{"formula": "SrIn₂SnO₆", "sg": "R3̄", "xc": "DFT (r2SCAN)", "mean electron mass [electron masses]": 0.35}